Computed values

According to r2SCAN+rVV10, V$_{3}$Sb (100) on a HfO$_{2}$ (001) [Pbca] substrate (remark: this method failed a lab check: work of separation) has a work of separation (WoS) of 2.63 J/m2.
According to r2SCAN+rVV10 with HSE06 band edges, SiC$_{2}$N$_{4}$ (110) on AlAs (110) has a valence band lineup (SiC$_{2}$N$_{4}$ measured from AlAs) of -1.70 eV and a conduction band lineup (SiC$_{2}$N$_{4}$ measured from AlAs) of 1.88 eV.
According to r2SCAN, Ca$_{2}$Mg$_{2}$CuP$_{3}$ (P6$_{3}$/mmc) has an electron DOS effective mass of 1.1 m0, a conduction band effective density of states N$_{c}$ at 300 K of 3e+19 cm^-3, a gap to the next-higher conduction band of 0.00 eV, a hole effective mass m$_{p}$* of 0.41 m0, a hole DOS effective mass of 1.1 m0 and a hole effective density of states (Nv) at 300 K of 3e+19 cm^-3.
At the HSEsol level, VWRhPt (Pmmm) shows an isotropic aggregate V$_{S}$ of 3.377 km s⁻¹ and a Debye temperature Θ$_{D}$ from the average sound velocity of 465.5 K.
According to r2SCAN with HSE06's shift, amorphous Sb$_{0.4}$Se$_{0.1}$S$_{0.5}$ (remark: a learned potential made the glass) has a real part of the refractive index at 1550 nm of 2.844.
At the r2SCAN level, Mg4Zn3Sn (P4/mmm) shows an ε$_{2}$ at 0.5 eV excluding the intraband (Drude) term of 83, an ε$_{2}$ at 0.75 eV excluding the intraband (Drude) term of 48, an ε$_{2}$ at 1 eV excluding the intraband (Drude) term of 29, an ε$_{2}$ at 1.25 eV excluding the intraband (Drude) term of 17, an ε$_{2}$ at 1.5 eV excluding the intraband (Drude) term of 31 and an ε$_{2}$ at 2 eV excluding the intraband (Drude) term of 20.
At the r2SCAN level, LaRuH$_{5}$ (P2$_{1}$/m) shows a solar absorptance at zero transmittance of 71 %, a visible light transmission (VLT) through a 10 nm film of 58 %, a bandwidth of hyperbolic dispersion of 0.11 eV and an interband ε$_{2}$ averaged over 800–2500 nm of 6.3.
At the r2SCAN+rVV10 level, Ba$_{2}$GeSe$_{4}$ (Ama2) (at a temperature of 600 K) shows a frequency ω at which the normalized cumulative κ$_{L}$ reaches 50% of 25 cm^-1 and a frequency ω at which the normalized cumulative κ$_{L}$ reaches 90% of 104 cm^-1.
At the PBEsol level, Li$_{4}$AuI$_{2}$Cl (P2/m) shows an effective mass of electrons of 0.25 m0.
According to r2SCAN+rVV10, NpBr$_{3}$ (P6$_{3}$/m) has an incompressibility of 36 GPa.
At the r2SCAN+rVV10 level, Cs$_{2}$RbPaS$_{4}$ (P2/m) shows a ΔE$_{hull}$ of 0.0 meV/atom, a cohesive energy of 4.38 eV per atom, a crystallographic density D$_{x}$ of 4.44 g/cm^3 and a formation energy per atom including spin-orbit coupling of -1.694 eV per atom.
At the r2SCAN level, V2MoZn (Cmmm) shows a Mo–Mo nearest-neighbor distance of 2.60 Å, a V–V nearest-neighbor distance of 2.60 Å and a Zn–Zn nearest-neighbor distance of 2.60 Å.
At the r2SCAN + spin-orbit coupling level, Au2MnSn (P4/mmm) shows a magnetocrystalline anisotropy coefficient of -2.36 MJ/m³, an E$_{MCA}$ of -1.1 meV per magnetic atom and a spin contribution to the magnetization of 0.67 T.
According to r2SCAN, Y2IrAg (P4/mmm) has an ε$_{2}$ at 3 eV excluding the intraband (Drude) term of 8.2 and an ε$_{2}$ at 5 eV excluding the intraband (Drude) term of 11.
At the r2SCAN+rVV10 level, Ba$_{2}$AlSb$_{2}$ (Ibam) shows a D(E$_{F}$) with spin-orbit interaction of 0.56 per eV per atom.
According to r2SCAN, TiCuGa (Imma) has a ρλ product along the least favorable axis of 15.6 ×10⁻¹⁶ Ω m² and a degree of spin polarization of the current of -9 %.
According to r2SCAN, a nitrogen–vacancy defect pair ($\mathrm{N_{O}}$–$\mathrm{V_{O}}$) in hexagonal La$_{2}$O$_{3}$ (remark: N_O–v_O(+7) has rearranged away from the named sites; N_O–v_O(+7) may not be converged; N_O–v_O(+6) has rearranged away from the named sites; N_O–v_O(+6) may not be converged; a level of N_O–v_O may be missing) has a trap level E$_{t}$ − E$_{v}$ (+7/+6) of 0.02 eV.
At the HSE06 with r2SCAN's spin-orbit shift level, CaI2 on MoSTe shows a calculated band gap of MoSTe of 1.49 eV and a calculated band gap of CaI$_{2}$ of 4.65 eV.
At the PBE0 level, a silicon–silicon defect pair ($\mathrm{Si_{Zn}}$–$\mathrm{Si_{Zn}}$) in ZnO (remark: Si_Zn–Si_Zn(+4) may not be converged; at or just beyond a band edge in HSE06) shows a trap level E$_{t}$ − E$_{v}$ (+4/+2) of 2.92 eV and a trap depth E$_{c}$ − E$_{t}$ (+4/+2) of 0.30 eV.
According to r2SCAN+rVV10, TaMoN (001) on a NbFeSb (100) substrate has a shortest distance across the interface of 1.86 Å and an interfacial dipole of -1.16 eV.
At the r2SCAN level, Ta4W3Fe (Pmmm) shows a shear modulus of 99.2 GPa, a Young's modulus of elasticity of 262 GPa, a Poisson's ratio (μ) of 0.32, a crystallographic density D$_{x}$ of 17 g/cm^3, a bulk modulus of 241 GPa and a universal anisotropy index A^U of 0.10.
At the r2SCAN level, CuPtO2 (Pmna) shows a shortest Cu–O bond length of 1.96 Å and a shortest Pt–O bond length of 2.02 Å.
At the r2SCAN level, Pt$_{4}$Co$_{4}$Ga (I4/mmm) shows a V/N of 13.4 Å³ per atom.
According to r2SCAN, VNi$_{2}$Pt (I$\bar{4}$m2) has a 3d-projected local density of states at the Fermi level per eV per vanadium atom of 1.12, a 3d-projected local density of states at the Fermi level per eV per nickel atom of 0.61 and a 5d-projected local density of states at the Fermi level per eV per platinum atom of 0.29.